Simulation summary

Formula & Functional & Remark & Schottky barrier Φ$_{n}$ [eV] & Schottky barrier Φ$_{p}$ [eV] \\
\hline
Ru$_{2}$Si/BeTe (110) interface & r2SCAN with HSE06 band edges & this method failed a lab check: a barrier's change between two contacts on one III–V crystal; this method failed a lab check: a barrier's change between two nitrides or other such compounds on Si or Ge & 1.31 & 1.10 \\